DFT results

Crystal; Space group; Theory; Result
Au11PdLa; C2/m; DFT (r2SCAN); "convex hull distance ΔE_hull 12 meV per atom; cohesive energy Ec 3.79 eV/atom; Fermi-level density of states 0.27 per eV per atom; bare linear specific-heat coefficient γb 8.3 mJ/(mol K²); crystallographic density Dx 16.12 g cm⁻³; formation energy E_f calculated with spin–orbit coupling (SOC) -0.279 eV/atom"
AuPO4; C2/c; DFT (r2SCAN); "constant-volume heat capacity (Cv, 50 K) 19.2 J/(mol K); constant-volume heat capacity (Cv, 100 K) 40.8 J/(mol K); constant-volume heat capacity (Cv, 200 K) 75.0 J/(mol K); constant-volume heat capacity (Cv, 298 K) 97.2 J/(mol K); constant-volume heat capacity (Cv, 600 K) 129.6 J/(mol K); constant-volume heat capacity (Cv, 1000 K) 141.6 J/(mol K)"
wurtzite-stannite CdCu2GeS4; Pmn21; DFT (r2SCAN); "vibrational entropy at 50 K 33.6 J/(mol K); vibrational entropy at 100 K 90.4 J/(mol K); vibrational entropy at 200 K 186.4 J/(mol K); vibrational entropy at 298 K 255.2 J/(mol K); vibrational entropy at 600 K 388.0 J/(mol K); vibrational entropy at 1000 K 488.0 J/(mol K)"
LiCrN2; Pna21; DFT (r2SCAN); "convex hull distance ΔE_hull 119 meV per atom; cohesive energy Ec 4.26 eV/atom; Fermi-level density of states 0.28 per eV per atom; bare linear specific-heat coefficient γb 2.60 mJ/(mol K²); crystallographic density Dx 3.30 g cm⁻³"